First-principles data

WC predicts that Pd6NiAg (P4/mmm) (+1% uniaxial strain along [001]) has a DOS within ~0.2 eV of EF of 1.520 states/eV per atom, a spin polarization near the Fermi level of -40.11 % and a largest local spin magnetic moment μ_spin of 0.788 μ_B.
DFT (r2SCAN) predicts that Ge₃La₆N₂ (I4/mmm) has an EFG tensor eigenvalue Vzz for N of -0.19 ×10²¹ V/m², an asymmetry parameter η of the N EFG tensor of 0.00, a modulus of the nitrogen nuclear quadrupole coupling e²Qq/h of 0.094 MHz and a highest NQR transition frequency for N of 0.070 MHz.